trigonal CaIr2O6 in P-31m by r2SCAN meta-GGA => unit cell volume (9 atoms) 115.8 Å³
tetragonal CsNaHgTe2 in I-4m2 by HSE06 hybrid DFT => unit cell volume 368.6 Å³, number of atoms in the cell 10, volume per atom 36.86 Å³
tetragonal dinickel silicide in P4/nmm by DFT (PBEsol) => unit cell volume (Z = 2) 66.96 Å³
tetragonal PrRhNiSnSb in P4/nmm by DFT (PBEsol) => unit cell volume (10 atoms) 196.4 Å³